DFT results

With r2SCAN meta-GGA, we obtain for Sc2CSb (space group R-3m, rhombohedral) a Sb 5p-band center vs. EF (occupied states) of -3.15 eV.
With r2SCAN meta-GGA, we obtain for SmAgAs2 (space group P4/nmm, tetragonal) an As 4p-band center vs. EF (occupied states) of -2.61 eV.
Calculations on LaMn2C2 (space group Fddd, orthorhombic) with r2SCAN meta-GGA yield a C 2p-band center vs. EF (occupied states) of -3.94 eV.
With r2SCAN+rVV10, we obtain for SrGa2Bi2 (space group P2/m) a Bi 6p-band center vs. EF (occupied states) of -2.54 eV.
With r2SCAN meta-GGA, we obtain for Y2CTe (space group P6_3/mmc, hexagonal) a Te 5p-band center vs. EF (occupied states) of -3.06 eV.
Calculations on SbTeSe (space group C2/m, monoclinic) with r2SCAN+rVV10 yield a Te 5p-band center vs. EF (occupied states) of -2.61 eV, a number of electrons in occupied 4p states per Se atom of 4.4 and a Se 4p-band center vs. EF (occupied states) of -2.69 eV.
With r2SCAN+rVV10, we obtain for AgGe3Te4 (space group Imm2) a Te 5s-band center vs. EF (occupied states) of -11.38 eV, a number of electrons in occupied 5p states per Te atom of 4.2 and a Te 5p-band center vs. EF (occupied states) of -3.01 eV.
With r2SCAN+rVV10, we obtain for Cs3In2Br7 (space group I4/mmm, tetragonal) a Br 4p-band center vs. EF (occupied states) of -3.62 eV.
With r2SCAN meta-GGA, we obtain for Ti3NbC2As2 (space group P3m1, trigonal) an As 4s-band center vs. EF (occupied states) of -11.26 eV, a number of electrons in occupied 4p states per As atom of 3.7 and an As 4p-band center vs. EF (occupied states) of -3.36 eV.
With r2SCAN+rVV10, we obtain for KSn2I6 (space group C2/m) an I 5p-band center vs. EF (occupied states) of -2.15 eV.
With r2SCAN meta-GGA, we obtain for PaCoP (space group P-3m1, trigonal) a P 3p-band center vs. EF (occupied states) of -4.28 eV.
With r2SCAN+U+rVV10, we obtain for TlCoFe2Cl8 (space group P-1, triclinic) a Fe 3d-band center vs. EF (occupied states) of -5.50 eV, a number of electrons in occupied 3p states per Cl atom of 5.6 and a Cl 3p-band center vs. EF (occupied states) of -3.13 eV.